Calculated properties

Crystal & Space group & Functional & Remark & Result \\
\hline
SiAs4Se8 & F-43m & r2SCAN and r2SCAN+rVV10 & signs depend on the cell's orientation & ions' part of the Pockels coefficient (r41) 1.05 pm/V \\
In$_{7}$RhGeO$_{8}$ & #216 & r2SCAN meta-GGA & signs depend on the cell's orientation & ions' part of the Pockels coefficient (r41) -1.37 pm/V \\
wurtzite ZnTe & P63mc & r2SCAN and r2SCAN+rVV10 & signs depend on the cell's orientation & ions' part of the Pockels coefficient (r33) -0.17 pm/V; ions' part of the Pockels coefficient (r13) 0.31 pm/V; ions' part of the Pockels coefficient (r51) 0.21 pm/V \\
InAl$_{2}$N$_{3}$ & #36 & r2SCAN meta-GGA & signs depend on the cell's orientation & ions' part of the Pockels coefficient (r33) -1.93 pm/V; ions' part of the Pockels coefficient (r13) 0.80 pm/V; ions' part of the Pockels coefficient (r51) 0.48 pm/V; ions' part of the Pockels coefficient (r23) 0.80 pm/V; ions' part of the Pockels coefficient (r42) 0.42 pm/V \\
TiPtSi & #216 & r2SCAN meta-GGA & signs depend on the cell's orientation & ions' part of the Pockels coefficient (r41) -0.48 pm/V \\
Ga4AsP3 & P-43m & r2SCAN meta-GGA & signs depend on the cell's orientation & ions' part of the Pockels coefficient (r41) -0.59 pm/V \\
AsS5F & P1 & r2SCAN and r2SCAN+rVV10 & signs depend on the cell's orientation & ions' part of the Pockels coefficient (r31) -0.32 pm/V; ions' part of the Pockels coefficient (r53) -1.17 pm/V; ions' part of the Pockels coefficient (r51) -0.50 pm/V; ions' part of the Pockels coefficient (r33) -1.57 pm/V; ions' part of the Pockels coefficient (r32) 2.60 pm/V; ions' part of the Pockels coefficient (r13) -0.16 pm/V \\
Ca11Al14O32 & C2 & r2SCAN meta-GGA & signs depend on the cell's orientation & ions' part of the Pockels coefficient (r12) 0.34 pm/V; ions' part of the Pockels coefficient (r61) 0.34 pm/V; ions' part of the Pockels coefficient (r22) -0.23 pm/V; ions' part of the Pockels coefficient (r63) 0.18 pm/V; ions' part of the Pockels coefficient (r52) 0.13 pm/V; ions' part of the Pockels coefficient (r41) 0.10 pm/V \\
KAl$_{2}$(PO$_{4}$)$_{2}$(OH)·4H$_{2}$O & #32 & r2SCAN and r2SCAN+rVV10 & signs depend on the cell's orientation & ions' part of the Pockels coefficient (r42) -2.32 pm/V; ions' part of the Pockels coefficient (r51) -1.23 pm/V; ions' part of the Pockels coefficient (r23) -0.68 pm/V; ions' part of the Pockels coefficient (r13) -0.81 pm/V; ions' part of the Pockels coefficient (r33) -0.47 pm/V \\
RbB5O6(OH)4·2H2O & Aea2 & r2SCAN and r2SCAN+rVV10 & signs depend on the cell's orientation & ions' part of the Pockels coefficient (r42) -1.04 pm/V; ions' part of the Pockels coefficient (r23) -0.82 pm/V; ions' part of the Pockels coefficient (r33) 0.63 pm/V; ions' part of the Pockels coefficient (r51) 0.16 pm/V; ions' part of the Pockels coefficient (r13) 0.11 pm/V \\
GaAlN2 & P3m1 & r2SCAN meta-GGA & signs depend on the cell's orientation & ions' part of the Pockels coefficient (r33) 1.31 pm/V; ions' part of the Pockels coefficient (r13) -0.63 pm/V; ions' part of the Pockels coefficient (r51) -0.45 pm/V; ions' part of the Pockels coefficient (r22) -0.03 pm/V \\
Ba$_{3}$(BO$_{3}$)(PO$_{4}$) & #186 & r2SCAN meta-GGA & signs depend on the cell's orientation & ions' part of the Pockels coefficient (r13) -1.04 pm/V; ions' part of the Pockels coefficient (r33) 0.37 pm/V; ions' part of the Pockels coefficient (r51) 0.03 pm/V \\
NaAlO2 & P41212 & r2SCAN meta-GGA & signs depend on the cell's orientation & ions' part of the Pockels coefficient (r41) -0.14 pm/V \\
ZrNb(PO$_{4}$)$_{3}$ & #161 & r2SCAN meta-GGA & signs depend on the cell's orientation & ions' part of the Pockels coefficient (r33) 1.64 pm/V; ions' part of the Pockels coefficient (r22) -0.41 pm/V; ions' part of the Pockels coefficient (r13) -0.19 pm/V; ions' part of the Pockels coefficient (r51) 0.41 pm/V \\
TeSe$_{2}$ & #5 & r2SCAN and r2SCAN+rVV10 & signs depend on the cell's orientation & ions' part of the Pockels coefficient (r22) -10.8 pm/V; ions' part of the Pockels coefficient (r61) 1.36 pm/V; ions' part of the Pockels coefficient (r12) -0.51 pm/V; ions' part of the Pockels coefficient (r63) 2.77 pm/V; ions' part of the Pockels coefficient (r32) -1.99 pm/V; ions' part of the Pockels coefficient (r43) -1.68 pm/V \\
InSnO$_{2}$F & #99 & r2SCAN and r2SCAN+rVV10 & signs depend on the cell's orientation & ions' part of the Pockels coefficient (r33) 2.58 pm/V; ions' part of the Pockels coefficient (r51) -3.13 pm/V; ions' part of the Pockels coefficient (r13) 0.70 pm/V \\
AgZn$_{2}$AlSe$_{4}$ & #121 & r2SCAN meta-GGA & signs depend on the cell's orientation & ions' part of the Pockels coefficient (r41) 0.63 pm/V; ions' part of the Pockels coefficient (r63) 0.44 pm/V \\
PbZr3O8 & I-42m & r2SCAN meta-GGA & signs depend on the cell's orientation & ions' part of the Pockels coefficient (r41) 3.37 pm/V; ions' part of the Pockels coefficient (r63) 1.77 pm/V \\
AgZn2AlO4 & I-42m & r2SCAN meta-GGA & signs depend on the cell's orientation & ions' part of the Pockels coefficient (r63) -1.42 pm/V; ions' part of the Pockels coefficient (r41) -0.04 pm/V \\
K2ZnBr4 & P21 & r2SCAN and r2SCAN+rVV10 & signs depend on the cell's orientation & ions' part of the Pockels coefficient (r32) -2.57 pm/V; ions' part of the Pockels coefficient (r52) 1.00 pm/V; ions' part of the Pockels coefficient (r22) 0.00 pm/V; ions' part of the Pockels coefficient (r43) -0.31 pm/V; ions' part of the Pockels coefficient (r12) -0.10 pm/V; ions' part of the Pockels coefficient (r63) 0.14 pm/V \\
ordered Mg$_{0.5}$Zn$_{0.5}$S & #156 & r2SCAN meta-GGA & signs depend on the cell's orientation & ions' part of the Pockels coefficient (r22) 0.53 pm/V; ions' part of the Pockels coefficient (r13) 0.00 pm/V; ions' part of the Pockels coefficient (r51) 0.13 pm/V; ions' part of the Pockels coefficient (r33) -0.30 pm/V \\
Cu2MgSiTe3S & Cm & r2SCAN and r2SCAN+rVV10 & signs depend on the cell's orientation & ions' part of the Pockels coefficient (r42) -0.59 pm/V; ions' part of the Pockels coefficient (r23) 0.14 pm/V; ions' part of the Pockels coefficient (r51) 0.02 pm/V; ions' part of the Pockels coefficient (r13) -0.46 pm/V; ions' part of the Pockels coefficient (r33) -0.22 pm/V; ions' part of the Pockels coefficient (r53) 0.44 pm/V \\
thallium chlorate & #160 & r2SCAN meta-GGA & signs depend on the cell's orientation & ions' part of the Pockels coefficient (r51) 6.85 pm/V; ions' part of the Pockels coefficient (r13) 4.06 pm/V; ions' part of the Pockels coefficient (r22) -3.89 pm/V; ions' part of the Pockels coefficient (r33) -2.98 pm/V \\
SrLa$_{5}$F$_{17}$ & #1 & r2SCAN meta-GGA & signs depend on the cell's orientation & ions' part of the Pockels coefficient (r23) -0.87 pm/V; ions' part of the Pockels coefficient (r41) 0.44 pm/V; ions' part of the Pockels coefficient (r42) -0.27 pm/V; ions' part of the Pockels coefficient (r51) -0.38 pm/V; ions' part of the Pockels coefficient (r43) 0.19 pm/V; ions' part of the Pockels coefficient (r32) -0.20 pm/V \\
ordered Ge$_{0.125}$Si$_{0.875}$O$_{2}$ & #152 & r2SCAN meta-GGA & signs depend on the cell's orientation & ions' part of the Pockels coefficient (r11) -0.06 pm/V; ions' part of the Pockels coefficient (r41) -0.11 pm/V \\
MoTeS & #160 & r2SCAN and r2SCAN+rVV10 & signs depend on the cell's orientation & ions' part of the Pockels coefficient (r33) -1.13 pm/V; ions' part of the Pockels coefficient (r13) -0.22 pm/V; ions' part of the Pockels coefficient (r51) -0.19 pm/V; ions' part of the Pockels coefficient (r22) 0.13 pm/V \\
NH$_{4}$BAsO$_{4}$F & #9 & r2SCAN and r2SCAN+rVV10 & signs depend on the cell's orientation & ions' part of the Pockels coefficient (r31) -1.40 pm/V; ions' part of the Pockels coefficient (r42) -0.90 pm/V; ions' part of the Pockels coefficient (r33) 1.50 pm/V; ions' part of the Pockels coefficient (r53) -0.79 pm/V; ions' part of the Pockels coefficient (r21) 0.39 pm/V; ions' part of the Pockels coefficient (r62) 0.25 pm/V \\
AgGa$_{5}$Se$_{4}$S$_{4}$ & #111 & r2SCAN meta-GGA & signs depend on the cell's orientation & ions' part of the Pockels coefficient (r63) -0.71 pm/V; ions' part of the Pockels coefficient (r41) -0.41 pm/V \\
Ba4BiAsO & I4mm & r2SCAN and r2SCAN+rVV10 & signs depend on the cell's orientation & ions' part of the Pockels coefficient (r33) -2.39 pm/V; ions' part of the Pockels coefficient (r51) 3.13 pm/V; ions' part of the Pockels coefficient (r13) 2.36 pm/V \\